Crystal & Space group & Method & Result \\
\hline
Cu$_2$LuSe$_2$I & R3m & a calculation of effective masses (r2SCAN on HSE06's structure, without spin-orbit coupling) & ⟨m$_h$*⟩ 0.894 m₀; m*$_{DOS}$,e 3.523 m₀; smallest principal value of the conduction-band effective mass tensor 0.434 m₀; electron effective mass in the heaviest direction 22.752 m₀; vertical energy gap from the conduction band edge to the next band up 1.04 eV; hole DOS mass 1.739 m₀ \\
dolomite-type MgCd(CO3)2 & R-3 & r2SCAN, averaged at 300 K & ⟨m$_h$*⟩ 3.65 m₀ \\
Cs2PdI2Cl4 & I4/mmm & r2SCAN, averaged at 300 K & ⟨m$_h$*⟩ 1.569 m₀ \\
Na2SrTa2O7 & I4/mmm & r2SCAN, averaged at 300 K & ⟨m$_h$*⟩ 3.41 m₀ \\
Sn2P2Se6 & R-3 & r2SCAN+rVV10, averaged at 300 K & ⟨m$_h$*⟩ 0.55 m₀ \\
BPS$_4$ & I222 & r2SCAN+rVV10, averaged at 300 K & ⟨m$_h$*⟩ 1.619 m₀ \\
S$_2$Br$_2$ & Aea2 & r2SCAN+rVV10, averaged at 300 K & ⟨m$_h$*⟩ 1.35 m₀ \\
ordered Cs$_{0.5}$Rb$_{0.5}$PbBr$_3$ & I-42m & r2SCAN+rVV10, averaged at 300 K & ⟨m$_h$*⟩ 0.28 m₀ \\
tetragonal scheelite BiVO4 & I41/a & r2SCAN, averaged at 300 K & ⟨m$_h$*⟩ 1.30 m₀ \\
BiNa$_5$O$_5$ & C2/m & r2SCAN, averaged at 300 K & ⟨m$_h$*⟩ 6.35 m₀ \\
pyrochlore Lu2Ge2O7 & Fd-3m & r2SCAN, averaged at 300 K & ⟨m$_h$*⟩ 2.24 m₀ \\
AlBiCa$_2$O$_6$ & R-3 & a calculation of effective masses (r2SCAN on HSE06's structure, without spin-orbit coupling) & ⟨m$_h$*⟩ 2.14 m₀; m*$_{DOS}$,e 0.64 m₀; smallest principal value of the conduction-band effective mass tensor 0.53 m₀; electron effective mass in the heaviest direction 0.75 m₀; vertical energy gap from the conduction band edge to the next band up 3.85 eV; hole DOS mass 5.11 m₀ \\
MgZnSi2O6 & C2/c & r2SCAN, averaged at 300 K & ⟨m$_h$*⟩ 7.93 m₀ \\
Tl$_2$O & P-3m1 & a calculation of effective masses (r2SCAN on HSE06+D3's structure, without spin-orbit coupling) & ⟨m$_h$*⟩ 0.23 m₀; m*$_{DOS}$,e 0.80 m₀; smallest principal value of the conduction-band effective mass tensor 0.18 m₀; electron effective mass in the heaviest direction 0.27 m₀; vertical energy gap from the conduction band edge to the next band up 3.21 eV; hole DOS mass 1.77 m₀ \\
SiAsH & Cmc2$_1$ & r2SCAN+rVV10, averaged at 300 K & ⟨m$_h$*⟩ 1.40 m₀ \\
ordered GeTe$_{0.8}$S$_{0.2}$ & R3m & r2SCAN+D4, averaged at 300 K & ⟨m$_h$*⟩ 0.56 m₀ \\
Rb2TlSbBr6 & Fm-3m & a calculation of effective masses (r2SCAN on HSE06's structure, without spin-orbit coupling) & ⟨m$_h$*⟩ 0.159 m₀; m*$_{DOS}$,e 1.029 m₀; smallest principal value of the conduction-band effective mass tensor 0.307 m₀; electron effective mass in the heaviest direction 0.307 m₀; vertical energy gap from the conduction band edge to the next band up 0.00 eV; hole DOS mass 0.15 m₀ \\
Ge$_4$HBr$_3$·2H$_2$O & P1 & r2SCAN+rVV10, averaged at 300 K & ⟨m$_h$*⟩ 0.37 m₀ \\
orthorhombic MnSmO$_3$ & - & r2SCAN, averaged at 300 K & ⟨m$_h$*⟩ 1.83 m₀ \\
BeRbAs & P6$_3$/mmc & r2SCAN+rVV10, averaged at 300 K & ⟨m$_h$*⟩ 0.534 m₀ \\
AlPS4 & P222 & r2SCAN, averaged at 300 K & ⟨m$_h$*⟩ 1.92 m₀ \\
Ba2ThMn2As4 & R-3m & r2SCAN, averaged at 300 K & ⟨m$_h$*⟩ 0.70 m₀ \\
lithium niobate-type ZnGeO$_3$ & - & a calculation of effective masses (r2SCAN on HSE06's structure, without spin-orbit coupling) & ⟨m$_h$*⟩ 2.95 m₀; m*$_{DOS}$,e 0.26 m₀; smallest principal value of the conduction-band effective mass tensor 0.26 m₀; electron effective mass in the heaviest direction 0.27 m₀; vertical energy gap from the conduction band edge to the next band up 3.70 eV; hole DOS mass 6.05 m₀ \\
ordered CaSe$_{0.5}$S$_{0.5}$ & R-3m & a calculation of effective masses (r2SCAN on HSE06's structure, without spin-orbit coupling) & ⟨m$_h$*⟩ 0.78 m₀; m*$_{DOS}$,e 1.06 m₀; smallest principal value of the conduction-band effective mass tensor 0.42 m₀; electron effective mass in the heaviest direction 0.42 m₀; vertical energy gap from the conduction band edge to the next band up 2.76 eV; hole DOS mass 1.22 m₀ \\